[r2SCAN+rVV10] Rb2LiFeAs2 [#72]: electrons per atom (filled shells, As 4p) = 4.5, band centre from the valence band top (filled shells, As 4p) = -1.93 eV
[r2SCAN] Tutton salt K2Zn(SeO4)2·6H2O: electrons per atom (filled shells, Se 4p) = 1.4, band centre from the valence band top (filled shells, Se 4p) = -4.92 eV, electrons per atom (filled shells, O 2p) = 5.0, band centre from the valence band top (filled shells, O 2p) = -2.62 eV
[r2SCAN] HfTiNb4 [#2]: electrons per atom (filled shells, Hf 5d) = 3.0, band centre from the Fermi level (filled shells, Hf 5d) = -1.66 eV, electrons per atom (filled shells, Ti 3d) = 2.7, band centre from the Fermi level (filled shells, Ti 3d) = -1.19 eV, electrons per atom (filled shells, Nb 4d) = 4.4, band centre from the Fermi level (filled shells, Nb 4d) = -1.64 eV
[r2SCAN+U] double perovskite Sm2NiMnO6: electrons per atom (filled shells, O 2p) = 5.0, band centre from the valence band top (filled shells, O 2p) = -2.66 eV
[r2SCAN] Hf5C4O [#12]: electrons per atom (filled shells, Hf 5d) = 2.6, band centre from the Fermi level (filled shells, Hf 5d) = -4.32 eV, electrons per atom (filled shells, C 2p) = 3.4, band centre from the Fermi level (filled shells, C 2p) = -3.64 eV, electrons per atom (filled shells, O 2p) = 4.9, band centre from the Fermi level (filled shells, O 2p) = -6.85 eV
[r2SCAN] Nb4AlC2S [#187]: electrons per atom (filled shells, Nb 4d) = 4.1, band centre from the Fermi level (filled shells, Nb 4d) = -3.67 eV, electrons per atom (filled shells, Al 3p) = 2.1, band centre from the Fermi level (filled shells, Al 3p) = -2.95 eV, electrons per atom (filled shells, C 2p) = 3.2, band centre from the Fermi level (filled shells, C 2p) = -4.91 eV
[r2SCAN] Cu6Hg3As4S12 [R3]: electrons per atom (filled shells, As 4p) = 2.8, electrons per atom (filled shells, S 3p) = 4.7, band centre from the valence band top (filled shells, S 3p) = -4.24 eV
[r2SCAN] CoNiZnGa [#216]: electrons per atom (filled shells, Co 3d) = 8.0, band centre from the Fermi level (filled shells, Co 3d) = -1.98 eV, electrons per atom (filled shells, Ni 3d) = 9.0, band centre from the Fermi level (filled shells, Ni 3d) = -2.00 eV, electrons per atom (filled shells, Zn 3d) = 9.9, band centre from the Fermi level (filled shells, Zn 3d) = -7.52 eV
[r2SCAN+rVV10] KAuI2Br [#139]: electrons per atom (filled shells, K 3p) = 6.0, band centre from the valence band top (filled shells, K 3p) = -13.91 eV, electrons per atom (filled shells, Au 5d) = 9.5, band centre from the valence band top (filled shells, Au 5d) = -3.82 eV, electrons per atom (filled shells, I 5p) = 5.4, band centre from the valence band top (filled shells, I 5p) = -2.12 eV
[r2SCAN] AgMnAsS3 [P4322]: electrons per atom (filled shells, As 4p) = 2.7, electrons per atom (filled shells, S 3p) = 4.8, band centre from the valence band top (filled shells, S 3p) = -3.43 eV
[r2SCAN] Sr2Au3Zn4Bi [#115]: electrons per atom (filled shells, Bi 6p) = 4.3, band centre from the Fermi level (filled shells, Bi 6p) = -3.23 eV
[r2SCAN+U+rVV10] MnC4H4O4·4H2O [P-1]: electrons per atom (filled shells, O 2p) = 4.9, band centre from the valence band top (filled shells, O 2p) = -4.43 eV
[r2SCAN+rVV10] K(H2S)(SH) [#36]: electrons per atom (filled shells, K 3p) = 6.0, band centre from the valence band top (filled shells, K 3p) = -12.86 eV, electrons per atom (filled shells, H 1s) = 0.7, band centre from the valence band top (filled shells, H 1s) = -5.87 eV, electrons per atom (filled shells, S 3p) = 4.8, band centre from the valence band top (filled shells, S 3p) = -2.06 eV
[r2SCAN] Y3PdAl3Si2 [#189]: electrons per atom (filled shells, Y 4d) = 2.2, band centre from the Fermi level (filled shells, Y 4d) = -2.67 eV, electrons per atom (filled shells, Pd 4d) = 9.2, band centre from the Fermi level (filled shells, Pd 4d) = -4.21 eV, electrons per atom (filled shells, Al 3p) = 2.2, band centre from the Fermi level (filled shells, Al 3p) = -3.53 eV
[r2SCAN] NASICON-type RbHf2(PO4)3: electrons per atom (filled shells, Rb 4p) = 6.0, band centre from the valence band top (filled shells, Rb 4p) = -8.27 eV, electrons per atom (filled shells, Hf 5d) = 1.7, band centre from the valence band top (filled shells, Hf 5d) = -3.95 eV, electrons per atom (filled shells, P 3p) = 1.0, band centre from the valence band top (filled shells, P 3p) = -5.04 eV
[r2SCAN] La2In8Sn [#123]: electrons per atom (filled shells, In 5p) = 1.8, band centre from the Fermi level (filled shells, In 5p) = -2.72 eV, electrons per atom (filled shells, Sn 5s) = 1.5, band centre from the Fermi level (filled shells, Sn 5s) = -6.68 eV, electrons per atom (filled shells, Sn 5p) = 2.4, band centre from the Fermi level (filled shells, Sn 5p) = -3.13 eV
[r2SCAN] Sc6CoSn2 [P-62m]: electrons per atom (filled shells, Sn 5p) = 3.4, band centre from the Fermi level (filled shells, Sn 5p) = -2.51 eV
[r2SCAN] Ti2Pd2Sn [#63]: electrons per atom (filled shells, Ti 3d) = 2.9, band centre from the Fermi level (filled shells, Ti 3d) = -1.77 eV, electrons per atom (filled shells, Pd 4d) = 9.2, band centre from the Fermi level (filled shells, Pd 4d) = -3.60 eV, electrons per atom (filled shells, Sn 5s) = 1.4, band centre from the Fermi level (filled shells, Sn 5s) = -8.11 eV
[r2SCAN+rVV10] C9H10ClF2NPd [#2]: electrons per atom (filled shells, N 2p) = 3.1, band centre from the valence band top (filled shells, N 2p) = -5.34 eV, electrons per atom (filled shells, H 1s) = 0.7, band centre from the valence band top (filled shells, H 1s) = -5.67 eV, electrons per atom (filled shells, Pd 4d) = 8.9, band centre from the valence band top (filled shells, Pd 4d) = -1.45 eV
[r2SCAN] Mg2Ni5P3 [#36]: electrons per atom (filled shells, Ni 3d) = 8.9, band centre from the Fermi level (filled shells, Ni 3d) = -2.35 eV, electrons per atom (filled shells, P 3p) = 4.2, band centre from the Fermi level (filled shells, P 3p) = -5.22 eV
[r2SCAN] AcSbO2Se [#63]: electrons per atom (filled shells, Sb 5p) = 1.5, band centre from the valence band top (filled shells, Sb 5p) = -4.14 eV, electrons per atom (filled shells, O 2p) = 4.9, band centre from the valence band top (filled shells, O 2p) = -3.70 eV, electrons per atom (filled shells, Se 4p) = 4.6, band centre from the valence band top (filled shells, Se 4p) = -0.90 eV
[r2SCAN] TaNbMo2B4 [Amm2]: electrons per atom (filled shells, B 2p) = 2.5, band centre from the Fermi level (filled shells, B 2p) = -5.13 eV
[r2SCAN] Y3Sc2Cu3 [#71]: electrons per atom (filled shells, Y 4d) = 2.3, band centre from the Fermi level (filled shells, Y 4d) = -1.85 eV, electrons per atom (filled shells, Sc 3d) = 1.9, band centre from the Fermi level (filled shells, Sc 3d) = -0.99 eV, electrons per atom (filled shells, Cu 3d) = 9.7, band centre from the Fermi level (filled shells, Cu 3d) = -3.24 eV
[r2SCAN] Cs2KGaF6 [Fm-3m]: electrons per atom (filled shells, Ga 4p) = 0.6, band centre from the valence band top (filled shells, Ga 4p) = -2.45 eV, electrons per atom (filled shells, F 2p) = 5.7, band centre from the valence band top (filled shells, F 2p) = -0.83 eV
[r2SCAN+rVV10] Ba2SmInTe5 [#36]: electrons per atom (filled shells, Te 5s) = 1.8, band centre from the valence band top (filled shells, Te 5s) = -10.17 eV, electrons per atom (filled shells, Te 5p) = 4.8, band centre from the valence band top (filled shells, Te 5p) = -1.68 eV
[r2SCAN] V4SiTe4S4 [F-43m]: electrons per atom (filled shells, V 3d) = 3.8, band centre from the valence band top (filled shells, V 3d) = -1.82 eV, electrons per atom (filled shells, Si 3p) = 2.5, electrons per atom (filled shells, Te 5s) = 1.8, band centre from the valence band top (filled shells, Te 5s) = -11.36 eV, electrons per atom (filled shells, Te 5p) = 4.4
[r2SCAN] Zr2Co3 [#43]: electrons per atom (filled shells, Zr 4d) = 3.1, band centre from the Fermi level (filled shells, Zr 4d) = -2.26 eV, electrons per atom (filled shells, Co 3d) = 7.8, band centre from the Fermi level (filled shells, Co 3d) = -2.38 eV
[r2SCAN] YMg2Pt9 [#166]: electrons per atom (filled shells, Y 4d) = 1.9, band centre from the Fermi level (filled shells, Y 4d) = -3.25 eV, electrons per atom (filled shells, Pt 5d) = 9.0, band centre from the Fermi level (filled shells, Pt 5d) = -3.49 eV
[r2SCAN+rVV10] C5H6N4O4 [#14]: electrons per atom (filled shells, C 2p) = 2.9, band centre from the valence band top (filled shells, C 2p) = -4.46 eV, electrons per atom (filled shells, H 1s) = 0.7, band centre from the valence band top (filled shells, H 1s) = -5.70 eV, electrons per atom (filled shells, O 2p) = 4.4, band centre from the valence band top (filled shells, O 2p) = -2.58 eV
[r2SCAN] TiV5Sn2 [P-4m2]: electrons per atom (filled shells, Ti 3d) = 3.0, band centre from the Fermi level (filled shells, Ti 3d) = -1.53 eV, electrons per atom (filled shells, V 3d) = 4.0, band centre from the Fermi level (filled shells, V 3d) = -1.51 eV, electrons per atom (filled shells, Sn 5s) = 1.3, band centre from the Fermi level (filled shells, Sn 5s) = -8.58 eV
[r2SCAN] Mg3Zn3Ga8 [Immm]: electrons per atom (filled shells, Zn 3d) = 10, band centre from the Fermi level (filled shells, Zn 3d) = -8.04 eV, electrons per atom (filled shells, Ga 4s) = 1.2, band centre from the Fermi level (filled shells, Ga 4s) = -6.61 eV, electrons per atom (filled shells, Ga 4p) = 2.6, band centre from the Fermi level (filled shells, Ga 4p) = -3.93 eV
[r2SCAN+rVV10] RbBaAsS4 [#11]: electrons per atom (filled shells, As 4p) = 2.8, electrons per atom (filled shells, S 3p) = 4.8, band centre from the valence band top (filled shells, S 3p) = -1.66 eV